At the DFT-r2SCAN level, Ga3AlAs4 (space group No. 38) shows a unit cell volume of 366.6 Å³ and a number of formula units Z of 2.
At the HSE06+D3(BJ) level, W2P3 (space group No. 194) shows a volume of the unit cell of 147.2 Å³ and a number of formula units Z of 2.
At the DFT-PBE level, TiVCu2 (space group No. 25) shows a conventional cell volume (Z = 1) of 53.93 Å³ and a volume per atom of 13.48 Å³.
At the HSE06+D3 level, CO2 (space group No. 136) (remark: doubtful: two programs disagree under rVV10) shows a unit cell volume (Z = 2) of 90.90 Å³.